Calculated properties

formula  symmetry  system  theory  remark  result
NiAl2  P-3m1  -  HSEsol  -  calculated E_gap 0.0 eV
Sc2AlCrO6  R3, no. 146  -  r2SCAN+U and HSE06  signs depend on the cell's orientation  piezo constant e11 0.09 C/m²; piezo constant e14 -0.02 C/m²; piezo constant e15 0.09 C/m²; piezo constant e22 -0.18 C/m²; piezo constant e31 0.37 C/m²; piezo constant e33 1.84 C/m²
MnFeCo2Ga4  C2/m  -  r2SCAN meta-GGA  -  calculated E_gap 0.0 eV
La3IrPd2Sn3  P-62m, no. 189  -  r2SCAN meta-GGA  -  Pd 4d orbital occupancy per atom 9.2; occupied Pd 4d band center relative to the Fermi level -3.29 eV; Sn 5s orbital occupancy per atom 1.3; occupied Sn 5s band center relative to the Fermi level -7.42 eV; Sn 5p orbital occupancy per atom 2.7; occupied Sn 5p band center relative to the Fermi level -2.52 eV
c-BN  -  Be_B-V_B  HSE06 hybrid DFT  Be_B–v_B can rearrange into a lower defect; another spin is within 0.1 eV  M_tot (q = 0) 2 Bohr magnetons
AgVTeO6  P-31c  -  HSE06 hybrid DFT  -  calculated direct band gap 1.37 eV; calculated band-gap energy (incl. SOC) 1.08 eV; calculated minimum direct band gap with spin-orbit coupling 1.33 eV
Na3Ba2NpO6  C2/m, no. 12  -  r2SCAN meta-GGA  -  local magnetic moment on Np 1.83 Bohr magnetons
YTa2Al4  I4/mmm  -  r2SCAN meta-GGA  -  Y 4d orbital occupancy per atom 2.2; occupied Y 4d band center relative to the Fermi level -2.03 eV; Ta 5d orbital occupancy per atom 4.2; occupied Ta 5d band center relative to the Fermi level -1.88 eV; Al 3p orbital occupancy per atom 2.2; occupied Al 3p band center relative to the Fermi level -2.91 eV
Ba4La2RuSbO12  C2/m, no. 12  -  r2SCAN meta-GGA  -  root-mean-square displacement of Ba along one axis at 298 K 0.098 Å; root-mean-square displacement of La along one axis at 298 K 0.069 Å; root-mean-square displacement of Ru along one axis at 298 K 0.059 Å; root-mean-square displacement of Sb along one axis at 298 K 0.058 Å; root-mean-square displacement of O along one axis at 298 K 0.115 Å
LaCoF7  P21/c  -  r2SCAN+U  -  splitting between the top valence band and the next same-spin band 0.00 eV
CuZnPdO4  Imma, no. 74  -  r2SCAN meta-GGA  -  largest local moment 0.55 Bohr magnetons; Js 0.00 T; energy advantage of parallel spin alignment over the best alternative arrangement -3 meV per magnetic atom
β1-V2H  -  -  N12  -  E_form -0.1 eV atom⁻¹
Pt2TiAl  Pmmn  -  r2SCAN meta-GGA  -  400–700 nm absorption cross section per volume of a sphere in water in the small-particle limit 13 μm²/μm³; 700–1350 nm absorption cross section per volume of a sphere in water in the small-particle limit 4.7 μm²/μm³
R-3m TlBiTe2(10-11) on P21/c ZnAs2(010)  -  -  r2SCAN+rVV10  -  work per unit area to separate the interface into two free surfaces 0.578 J m-2; minimum interfacial distance 2.61 Å; interfacial dipole shift -0.841 eV
MgTaO3  Cmcm  -  HSE06 hybrid DFT  -  calculated E_gap 0.0 eV
Ca2Pd4Ge3Bi  P-4m2  -  r2SCAN meta-GGA  -  average atomic basin volume of calcium from Bader analysis 14.5 Å^3; average atomic basin volume of palladium from Bader analysis 22.3 Å^3; average atomic basin volume of germanium from Bader analysis 19.5 Å^3; average atomic basin volume of bismuth from Bader analysis 25.6 Å^3